DFT results

crystal & space group & functional & remark & result \\
\hline
non-crystalline ScHfZrON (13.6 at.% Sc, 12.9 at.% Hf, 10.3 at.% Zr, 55.6 at.% O and 7.6 at.% N) & - & r2SCAN+rVV10 & a learned potential made the glass & ρ 6.53 g cm⁻³ \\
Zn$_{9}$Au$_{3}$Y & C2/m & r2SCAN & - & V$_{zz}$ at the Y nucleus 1.22 ×10²¹ V/m² \\
CaFe$_{4}$P$_{4}$O$_{16}$ & P1 & r2SCAN+U & - & Pugh ratio (K/G) 1.28; longitudinal speed of sound 3.32 km/s; transverse speed of sound 2.05 km/s; Debye-averaged speed of sound 2.27 km/s; θ$_{D}$ 271 K; minimum lattice thermal conductivity 0.67 W/(m·K) \\
PdSrGeSi$_{2}$ & I4mm & r2SCAN & - & DOS(E$_{F}$) 0.32 per eV per atom \\
Zn$_{2}$K$_{3}$Cl$_{2}$F$_{5}$ & I4/mmm & r2SCAN shifted to the HSE06 gap & - & zero-frequency electronic refractive index 1.57; electronic contribution to the dielectric constant 2.46; real part of the complex refractive index at 589 nm 1.58; long-wavelength birefringence 0.035; double refraction for 589 nm light 0.038; Abbe's number 64 \\
AuNiCuO$_{4}$ & Imma & r2SCAN+U & - & C$_{11}$ 215 GPa; C$_{12}$ 124 GPa; C$_{13}$ 129 GPa; C$_{22}$ 253 GPa; C$_{23}$ 145 GPa; C$_{33}$ 208 GPa \\
Bi$_{2}$AuSb$_{2}$ & C2/m & r2SCAN+rVV10 & - & optical dielectric constant (real part, 633 nm) -36; imaginary part of the relative permittivity at 633 nm 13 \\
NdCaCsBr$_{6}$ & P$\bar{3}$1c & r2SCAN+rVV10 & - & m*$_{DOS}$ (electrons) 13 m₀; conduction band effective density of states N$_{c}$ at 300 K 1.2e+21 cm⁻³; spacing of the two lowest CBs 0.00 eV; effective mass (holes) 4.6 m₀; m*$_{DOS}$,h 11 m₀; valence-band effective DOS at 300 K 9.1e+20 cm⁻³ \\